{"compound": "Na2NiCl5", "space_group": "P21/m, No. 11", "method": "r²SCAN+U+rVV10", "first-neighbor distance r(Ni–Cl) [Å]": 2.21, "first-neighbor distance r(Na–Cl) [Å]": 2.69}
{"compound": "Pd8Si2P", "space_group": "C2/m, No. 12", "method": "DFT (r2SCAN)", "first-neighbor distance r(Pd–Si) [Å]": 2.32, "first-neighbor distance r(Pd–P) [Å]": 2.44}
{"compound": "Y12Ni6Sn", "space_group": "Im-3, No. 204", "system": "Pt_Ni defect, 1 in every 12 substituted", "method": "r²SCAN+rVV10", "substitution energy E_sub [eV]": -1.81}
{"compound": "synchysite-(Ce) (CaCe(CO3)2F)", "observed": "density = 3.92 g/cm³ (synchysite)", "method": "r²SCAN+U", "energy above hull (E_hull) [meV per atom]": 0.0, "D_calc [g/cm^3]": 3.98}
{"compound": "Fdd2 Ag2O3(110) on P63/m Si3N4(10-10)", "method": "r²SCAN+rVV10 with HSE06 band edges", "VBO (Ag2O3 relative to Si3N4) [eV]": 0.22, "CBO (Ag2O3 relative to Si3N4) [eV]": -3.87}
{"compound": "AuInS", "space_group": "P21/c", "method": "DFT (r2SCAN)", "energy above hull (E_hull) [meV per atom]": 42, "energy of cohesion [eV atom⁻¹]": 3.37, "D_calc [g/cm^3]": 8.22, "formation energy with SOC [eV atom⁻¹]": -0.448}
{"compound": "Na3Ni2PtO6", "space_group": "C2/m, No. 12", "method": "r²SCAN+U", "first-neighbor distance r(Pt–O) [Å]": 2.01, "first-neighbor distance r(Ni–O) [Å]": 2.07, "first-neighbor distance r(Na–O) [Å]": 2.33}
{"compound": "AgBiP2S6", "space_group": "P-1, No. 2", "system": "V_Bi defect", "method": "r²SCAN+rVV10 with HSE06 band edges", "remark": "further charges may be stable", "N_unpaired (q = +1)": 0.00, "N_unpaired (q = -1)": 0.00, "N_unpaired (q = -2)": 1, "N_unpaired (q = -3)": 0.00}
{"compound": "Ca3PtZn2", "space_group": "Pnma", "method": "DFT (r2SCAN)", "partial DOS of Ca 3d states at E_F per eV and Ca atom": 0.53, "partial DOS of Pt 5d states at E_F per eV and Pt atom": 0.17, "partial DOS of Zn 3d states at E_F per eV and Zn atom": 0.007}
{"compound": "RbCoVF6", "space_group": "C2/c", "method": "r²SCAN+U", "spin splitting between the valence band edges [eV]": 1.24, "energy of the other spin channel's band edge above the conduction band minimum [eV]": 1.28}
{"compound": "Ga2TiF6", "space_group": "P-3m1", "method": "r²SCAN+U+rVV10", "average volume per atom [Å³/atom]": 16.6}
{"compound": "Zr5CuSb3", "space_group": "P63/mcm, No. 193", "system": "Zr_Cu^{×} defect, 36 atoms/cell", "method": "hybrid DFT (HSE06)", "average DOS within approximately ±0.4 eV of the Fermi level [states/eV per atom]": 0.520}
{"compound": "bixbyite In2O3", "space_group": "Ia-3", "system": "+1.2% biaxial strain in the (001) plane", "observed": "unstrained In2O3 (Ia-3): electronic permittivity = 4.5, refractive index = 2.043 (single crystal, at 800 nm)", "method": "DFT-PBEsol", "remark": "doubtful", "relative permittivity ε_r (electronic contribution, averaged over directions)": 4.982, "isotropically averaged refractive index n(λ → ∞)": 2.232}
{"compound": "ScMgIn", "space_group": "P-62m, No. 189", "method": "DFT (r2SCAN)", "computed energy gap [eV]": 0.00}
{"compound": "Cs2AgF8", "space_group": "C2/m", "method": "r²SCAN shifted to the HSE06 gap", "long-wavelength limit of the optical refractive index n_∞": 2.04, "electronic dielectric constant": 4.18, "refractive index at 589 nm": 1.70, "birefringence Δn at long wavelengths": 0.294, "birefringence Δn at 589 nm": 1.474, "direct absorption onset at α = 1 μm⁻¹ [eV]": 1.66}
{"compound": "Ba2USe2S2", "space_group": "I4/mmm, No. 139", "method": "r²SCAN+rVV10", "first-neighbor distance r(U–S) [Å]": 2.60, "first-neighbor distance r(U–Se) [Å]": 2.81, "first-neighbor distance r(Ba–Se) [Å]": 3.17}